First-principles data

Within HSE06, migration of the nickel interstitial in cubic In$_2$O$_3$ (Ia$\bar{3}$, no. 206) (bixbyite, 2+ charge state, unpaired electrons: 2) is found to have a barrier to long-range migration in three dimensions of 1.23 eV.
Within r²SCAN, migration of the chlorine interstitial in BeO (wurtzite, 1+ charge state) (remark: this method missed its lab check) is found to have a (0 0 1) in-plane migration barrier of 1.94 eV.
La migration by the vacancy mechanism in LaF3 (P-3c1) (charge: 3, path: the easiest) was studied in r2SCAN on a learned potential's paths, where its barrier height for migration equals 2.20 eV.
Within r2SCAN on a learned potential's paths, migration of the silicon interstitial in orthorhombic Ti$_4$GeSi$_7$ (I2$_1$2$_1$2$_1$, no. 24) (path: the easiest) is found to have a barrier height for migration of 0.37 eV.
Ca migration by the vacancy mechanism in orthorhombic CaZrO3 (Pnma) (charge: 2, path: the easiest) was studied in HSE06 on a learned potential's paths, where its barrier height for migration equals 2.74 eV.
Within HSE06, migration of the lithium interstitial in trigonal GeO$_2$ (P3$_1$21, no. 152) (α-quartz, 1+ charge state) is found to have a migration barrier height along [0 0 1] of 0.19 eV.
Within HSE06, migration of the silver interstitial in cubic ZnS (F$\bar{4}$3m, no. 216) (zinc-blende, 1+ charge state) is found to have a barrier to long-range migration in three dimensions of 0.29 eV.
Within HSE06 on a learned potential's paths, Sb migration by the vacancy mechanism in TaSbO4 (Pnna) (charge: 3, path: the easiest) is found to have a barrier height for migration of 1.79 eV.